First-principles data

Al$_{2}$MnPu (space group Cmcm) | r2SCAN, quasi-harmonic to first order | mean linear thermal expansion coefficient at room temperature from r2SCAN: 18.53 ×10⁻⁶ K⁻¹ | Grüneisen γ (300 K, r²SCAN): 1.59 | r2SCAN thermal pressure coefficient at room temperature: 3.41 MPa/K
cubic Laves phase Al$_{2}$La | r2SCAN, quasi-harmonic to first order | mean linear thermal expansion coefficient at room temperature from r2SCAN: 11.6 ×10⁻⁶ K⁻¹ | average linear thermal expansion coefficient from 300 to 1000 K calculated with r2SCAN: 12.3 ×10⁻⁶ K⁻¹ | Grüneisen γ (300 K, r²SCAN): 1.37 | r2SCAN thermal pressure coefficient at room temperature: 2.40 MPa/K
Zn$_{16}$AgY$_{2}$ (space group R3m) | r2SCAN, quasi-harmonic to first order | mean linear thermal expansion coefficient at room temperature from r2SCAN: 18.5 ×10⁻⁶ K⁻¹ | Grüneisen γ (300 K, r²SCAN): 2.02 | r2SCAN thermal pressure coefficient at room temperature: 5.16 MPa/K